Calculated properties

Compound  Space group  Theory  Result
SrHF  No. 129  SevenNet-l3i5 (machine-learned potential)  unit cell volume (Z = 2) 98.61 Å³
Zn5CdSe3Te3  P31m  PBEsol  cell volume 312.0 Å³; number of atoms in the cell 12
BaRhGe  No. 129  optB88-vdW  unit cell volume 166.0 Å³; number of atoms in the cell 6; volume per atom 27.67 Å³
TiSeTe  P-6m2  r2SCAN+rVV10  cell volume (Z = 2) 150.5 Å³
9R Li  -  HSE03  cell volume V (hexagonal axes, 9 atoms) 184.3 Å³
Ba2TiNbO6  No. 225  MACE-MPA-0 (machine-learned potential)  cell volume V (40 atoms) 551.9 Å³
AgGaSiSe4  No. 82  r2SCAN  conventional cell volume (14 atoms) 349.6 Å³
Mo2ReSSe5  Cm  r2SCAN+rVV10  volume of the conventional unit cell 359.6 Å³; number of formula units Z 2